First-principles data

2D heterostructure LaOCl/GaGeTe | r2SCAN+rVV10 with HSE06 band edges (remark: this method failed a lab check: barrier for holes) | valence band offset Ev(GaGeTe) − Ev(LaOCl) 2.77 eV
2D heterostructure GeS/ZrSeS | r2SCAN+rVV10 with HSE06 band edges (remark: this method failed a lab check: barrier for holes) | valence band offset Ev(ZrSeS) − Ev(GeS) -0.623 eV